gamma-CuI in F-43m was studied in PET-MAD-S 1.6 (machine-learned potential), where its conventional cell volume equals 217.3 Å³, its number of atoms in the cell equals 8 and its volume per atom equals 27.16 Å³. Within r²SCAN+U, hexagonal YFeSc2O6 in P63/mmc, hexagonal is found to have a conventional cell volume of 306.8 Å³ and a number of atoms in the cell of 20. Within r2SCAN, rhombohedral CaHf(BO3)2 in R-3, rhombohedral is found to have a conventional cell volume (hexagonal axes, 30 atoms) of 336.6 Å³. Within PET-OMAD-S (machine-learned potential), LuS in F-43m is found to have a conventional cell volume of 202.4 Å³, a number of formula units Z of 4 and a volume per atom of 25.29 Å³. cubic Ti3V5Cr16 in P-43m, cubic was studied in r2SCAN, where its conventional cell volume (Z = 1) equals 301.9 Å³. Within PBEsol, rhombohedral CdZn3Se4 in R3m, rhombohedral is found to have a conventional cell volume (hexagonal axes) of 581.7 Å³ and a number of formula units Z of 3. SnO in R3c was studied in rev-vdW-DF2, where its conventional cell volume (hexagonal axes) equals 752.4 Å³, its number of atoms in the cell equals 36 and its volume per atom equals 20.90 Å³. hexagonal WMo3Te8 in P-6m2, hexagonal was studied in LDA, where its conventional cell volume equals 289.9 Å³, its number of formula units Z equals 1 and its volume per atom equals 24.16 Å³. monoclinic BeZnPbTe3 in Cc, monoclinic was studied in SevenNet-l3i5 (machine-learned potential), where its conventional cell volume (24 atoms) equals 756.3 Å³ and its volume per atom equals 31.51 Å³. Within PET-MAD-S 1.6 (machine-learned potential), rock salt CaO in Fm-3m, cubic is found to have a conventional cell volume of 110.5 Å³, a number of formula units Z of 4 and a volume per atom of 13.81 Å³. tetragonal Rb2Cd2F4BrCl in I4mm, tetragonal was studied in r2SCAN, where its conventional cell volume equals 472.9 Å³ and its number of formula units Z equals 2. tetragonal Hf2TaIn in P4/mmm, tetragonal was studied in PBEsol, where its conventional cell volume equals 81.09 Å³ and its number of formula units Z equals 1. monoclinic CsCdAsSe3 in P21/c, monoclinic was studied in r²SCAN+rVV10, where its conventional cell volume (24 atoms) equals 776.9 Å³ and its volume per atom equals 32.37 Å³. tetragonal SmIn2O4Cl in P4/mmm, tetragonal was studied in PBEsol, where its conventional cell volume (8 atoms) equals 123.7 Å³. Within PET-OMat (a learned potential that was trained on PBE), at its own relaxed structure and not DFT's, orthorhombic RhGe is found to have a conventional cell volume (Z = 4) of 124.2 Å³. monoclinic ordered HgS0.25Se0.375Te0.375 in Pm, monoclinic was studied in PET-MAD-S 1.6 (machine-learned potential), where its conventional cell volume equals 494.3 Å³ and its number of atoms in the cell equals 16. Within r2SCAN, monoclinic Mg2MoO5 in Cc, monoclinic is found to have a conventional cell volume (32 atoms) of 354.9 Å³. Within AFQMC, zinc-blende AlP in F-43m is found to have a conventional cell volume of 163.7 Å³ and a number of atoms in the cell of 8. Within r2SCAN, tetragonal Au2PdSn in I-4m2, tetragonal is found to have a conventional cell volume (8 atoms) of 142.8 Å³. Within PET-MAD-S 1.6 (machine-learned potential), WAlSe4 in C2/m is found to have a conventional cell volume of 521.9 Å³ and a number of atoms in the cell of 24. Within r2SCAN, triclinic Rb3AlO3 in P-1, triclinic is found to have a conventional cell volume of 288.8 Å³ and a number of formula units Z of 2. GaAl2N3 in I-4m2 was studied in revPBE, where its conventional cell volume (Z = 2) equals 136.2 Å³ and its volume per atom equals 11.35 Å³. Within HSE06, monoclinic NaLi3PtO4 in Cm, monoclinic is found to have a conventional cell volume of 205.4 Å³ and a number of atoms in the cell of 18. tetragonal Sb2NAs in P-4m2, tetragonal was studied in PW91, where its conventional cell volume (4 atoms) equals 100.3 Å³.